At the r²SCAN level, CaLaPtSi3 (space group Fmmm) shows a cell volume of 1027 Å³, a number of atoms in the cell of 48 and a volume per atom of 21.40 Å³.

At the MACE-MPA-0 (machine-learned potential) level, LaPdSi (space group P-6m2) shows a cell volume of 67.74 Å³ and a number of atoms in the cell of 3.